DFT results

Compound & Space group & Case & Functional & Calculated VBM–CBM gap [eV] & measured \\
\hline
Na4SnGe2S6 & C2, No. 5 & - & HSE06 hybrid DFT & 2.66 & Na4SnGe2S6 (monoclinic): band gap = 2.06 eV \\
Sr2TaMoO6 (strontium tantalum molybdenum oxide) & P2_1/c, No. 14 & - & HSE06 hybrid DFT & 1.91 & - \\
Ca2PtB10 (calcium platinum boride) & Pbam, No. 55 & - & r2SCAN meta-GGA & 0.00 & - \\
intermetallic Lu4PdAuCu2 & Pm, No. 6 & - & HSE06 hybrid DFT & 0.00 & - \\
CsHg2UI6 (cesium mercury uranium iodide) & R-3, No. 148 & - & HSE06 hybrid DFT & 1.69 & - \\
BaTaF6 (barium tantalum fluoride) & R-3, No. 148 & - & HSE06 hybrid DFT & 2.36 & - \\
HgGa2Se2S2 & C2, No. 5 & - & HSE06 hybrid DFT & 2.19 & - \\
Li3AlSb2 (lithium aluminum antimonide) & Ibam, No. 72 & - & HSE06 hybrid DFT & 0.51 & - \\
RbSrZnBr5 & C2/c & - & HSE06 hybrid DFT & 5.08 & - \\
RbTlCeF6 & P42nm & - & HSE06 hybrid DFT & 3.61 & - \\
FeNbN & P4/nmm & - & HSE06 hybrid DFT & 0.00 & - \\
NaPuSn2Br8 (sodium plutonium tin bromide) & P-1, No. 2 & - & HSE06 hybrid DFT & 2.74 & - \\
ordered AlP0.6Sb0.4 & Imm2, No. 44 & (100)-oriented surface, 8.1 Å thick film & r2SCAN+rVV10 & 1.42 & - \\
CaSb2F12 & C2 & sheet, 1 layer & HSE06+D3(BJ) & 7.48 & - \\
RbSn & I41/acd & - & HSE06 hybrid DFT & 1.22 & - \\
LaNiO2 & P4/mmm & - & BLYP & 0.00 & - \\
NiCr2S4 & C2/m & - & HSE06 hybrid DFT & 1.58 & - \\
AlB2-type CaSi2 & P6/mmm, No. 191 & at 2.5 gigapascals & DFT (PBEsol) & 0.00 & CaSi2 (Cc type, tetragonal) at ambient pressure: band gap = 0 eV (a metal, no gap) \\
intermetallic Fe3Ni & P2/m, No. 10 & - & HSE06 hybrid DFT & 0.00 & - \\
CsLiPbSe2 (cesium lithium lead selenide) & C2/m, No. 12 & - & r2SCAN+rVV10 & 1.87 & - \\
AgAl7F24 & P-1 & no spin & r2SCAN0 & 2.87 & - \\
LiAl2O4H & R-3m, No. 166 & - & r2SCAN meta-GGA & 7.10 & - \\
TiVGeC & P6_3mc, No. 186 & - & r2SCAN meta-GGA & 0.00 & - \\
Sr3PdGa3Ge2 & P-62m & - & r2SCAN meta-GGA & 0.00 & - \\